| Formula | Space group | Method | Remark | Total magnetic moment [μB per formula unit] |
|---|---|---|---|---|
| (H2O2)(Cl2)2 | P2_1/c | r2SCAN+D3 | - | 0.00 |
| VZrS2Te2 | P-6m2 | LDA | - | 0.00 |
| Sr2Mn3ZnGe4 | P-4m2 | r2SCAN | - | 3.94 |
| EuPd2Si2 | I4/mmm | B3LYP | in its own antiferromagnetic order | 0.00 |
| BaGdPd4Si4 | P4/mmm | r2SCAN | - | 0.00 |
| YNi2As3 | I4/mmm | r2SCAN | - | 0.00 |
| VGaF6 | R-3 | PBEsol | - | 2.0 |
| V2Mo2O11 | P1 | r2SCAN+rVV10 | - | 0.00 |
| Cs2SnAs2 | Ibam | r2SCAN+rVV10 | - | 0.00 |
| GdRh3C | Pm-3m | r2SCAN | the magnetic order is undecided | 7.0 |
| PbHfO3 | R3c | r2SCAN | - | 0.00 |
| FeNb4Se8 | P6_3/mmc | r2SCAN | - | 3.20 |
| KTi2H7 | Amm2 | r2SCAN | - | 0.00 |
| MoO3 | Ama2 | r2SCAN | - | 0.00 |
| La3CBi | Pm-3m | r2SCAN | - | 0.00 |
| Mn6PtPd | Fm-3m | r2SCAN | another spin order may be lower | 24.46 |
| GeNb3N4 | P-3m1 | r2SCAN | - | 0.00 |
| AcBiO3 | P2_1/c | r2SCAN+rVV10 | - | 0.00 |
| SrP | P-62m | r2SCAN+rVV10 | - | 0.00 |
| cubic perovskite RbMnF3 | - | PBE | in its own antiferromagnetic order | 0.00 |
| CrB3 | R-3m | r2SCAN | - | 0.00 |
| ZrNbC2 | R-3m | r2SCAN | - | 0.00 |
| stannite-type Cu2MnSnSe4 | - | PBE | - | 0.00 |
| V2FeGe | P4_2/mmc | r2SCAN | - | 1.6 |